Computed values

Ta₅VCN₅ in P3m1 by r2SCAN → density of electronic states g(E) within roughly 0.4 eV on either side of the Fermi level 0.278 states/eV per atom
amorphous Si89Al11 oxynitride with 35% N by r2SCAN+rVV10 (remark: a learned potential made the glass; this method failed its lab check; its conductivities tend to be low) → harmonic Allen-Feldman heat conductivity at 300 K 1.05 W/(m K), heat diffusivity at 300 K 0.556 mm²/s
Mn₀.₂₅V₀.₇₅O₂ in Pmma, chemically disordered alloy by HSE06 → calculated band gap 1.50 eV
Mg₂LaAg in F-43m by r2SCAN → length of lattice vector a 7.323 Å, mass per unit volume 4.996 g/cm3, mean nearest-neighbour distance 3.171 Å
LaIrCoSi₂ in I-4m2 by HSE06 (remark: doubtful: it includes the strain energy of another functional's geometry) → formation energy from the elements -0.92 eV/atom
Na₂Y₂PaS₆ in C2/m by r2SCAN+rVV10 → electron band mass 1.00 mₑ
ErHCl in R-3m by r2SCAN+rVV10 → elastic tensor component C11 108 GPa, elastic tensor component C12 45.0 GPa, elastic tensor component C13 12.7 GPa, elastic tensor component C33 42.8 GPa, elastic tensor component C14 6.1 GPa
GdUTe₄ in Imm2 by r2SCAN+rVV10 → Fermi-level DOS including spin-orbit effects 0.54 per eV per atom
GaAl2PAs2 in P3m1, -1.2% biaxial strain in the (0001) plane by r2SCAN → E_strain 3.802 meV atom⁻¹, mean in-plane stress (negative in compression) -2.309 GPa
DyCuSn in P6₃/mmc by r2SCAN → shear modulus G 50.2 GPa, Young modulus 125 GPa, ν 0.25, mass per unit volume 8.83 g/cm3, bulk modulus (K) 77.0 GPa, universal anisotropy 0.47
Sr(BF4)(PF6) in P-62m by r2SCAN → powder SHG coefficient 0.00 pm/V, d_max for E(2ω) ∥ E(ω) 0.01 pm/V, Miller's ratio 0.006 pm/V
Y3Ag3TiS8 in R-3m, electrons by HSE06 + SOC → Seebeck coefficient S at T = 900 K and doping concentration 1e+18 cm⁻³ -798 μV/K, Seebeck coefficient S at T = 900 K and doping concentration 1e+19 cm⁻³ -601 μV/K, Seebeck coefficient S at T = 900 K and doping concentration 1e+20 cm⁻³ -403 μV/K, Seebeck coefficient S at T = 900 K and doping concentration 1e+21 cm⁻³ -203 μV/K
RhNb₃Te₆ in P6₃22 by r2SCAN → reflectance at 450 nm 44 %, reflectance at 550 nm 40 %, reflectance at 633 nm 41 %, reflectance at 650 nm 42 %
RuSbS in P21/c by r2SCAN → rms displacement of S along one axis at 0 K 4.3 pm, rms displacement of S along one axis at 300 K 6.2 pm, rms displacement of Ru along one axis at 0 K 3.0 pm, rms displacement of Ru along one axis at 300 K 5.2 pm, rms displacement of Sb along one axis at 0 K 3.1 pm, rms displacement of Sb along one axis at 300 K 6.0 pm
ZrCoIrGa in F-43m by r2SCAN → total magnetic moment per atom 0.00 Bohr magnetons per atom
LaMgPd2Al in P4/nmm by r2SCAN → closest Pd–Al contact distance 2.51 Å, closest Mg–Pd contact distance 2.75 Å, closest La–Pd contact distance 3.31 Å
Hf₂ZrCo₂Pd₂As₄ in Pm by r2SCAN → PDOS(EF) of hafnium 5d orbitals per eV per atom of Hf 0.41, PDOS(EF) of zirconium 4d orbitals per eV per atom of Zr 0.40, PDOS(EF) of cobalt 3d orbitals per eV per atom of Co 0.71, PDOS(EF) of palladium 4d orbitals per eV per atom of Pd 0.14, PDOS(EF) of arsenic 4s orbitals per eV per atom of As 0.011, PDOS(EF) of arsenic 4p orbitals per eV per atom of As 0.12
MgZn3Se4 in I-42m, Al on Zn's site, site 2b at 0 0 0.5, in the growth that favours it most by r2SCAN with HSE06 band edges → defect formation enthalpy with the Fermi energy at midgap -0.41 eV
KCoS₂ in P-3m1 by HSE06 → calculated band gap 2.17 eV
Pm₇AgCl₁₂ in R-3 by r2SCAN+rVV10 → net magnetic moment excluding 4f moments 2.71 μB per formula unit, magnetization excluding 4f moments 0.057 T, degree of spin polarisation at the Fermi energy in per cent (4f moments omitted) -49
Ti₃CrB₄ in Pmmm by r2SCAN → on-site magnetic moment m_Cr 1.69 μB
alpha-Si₃N₄, +3% biaxial strain in the (11-20) plane by PBEsol → lowest zone-centre optic mode frequency (negative when imaginary) 197.6 cm^-1, average ε∞ 4.415, mean long-wavelength refractive index 2.101; vs experiment: unstrained Si3N4 (amorphous): electronic permittivity = 3.8; unstrained Si3N4 (α, P31c): refractive index = 2.1 (single crystal)
2H-WS₂, Hf_W by DD-RSH-CAM → zero-phonon line (ZPL) for hole capture at q = -2 0.90 eV, relaxation energy E_rel (hole capture, initial charge -2) 0.02 eV, free-to-bound emission peak (radiative hole capture, initial q = -2) 0.89 eV, emission linewidth at 300 K for hole capture by the -2 charge state 0.07 eV
SbKrF₇ in P2₁/c by r2SCAN+rVV10 → formation energy from the elements -1.71 eV/atom